Simulation summary

r2SCAN energies of spin-polarised determinants predicts that 3C-SiC:NV⁻ with back Sn+Sn+Sn at an applied strain of (+0.1, +0.1, −1)% has an energy of the spin-zero state above the triplet of 0.17 eV.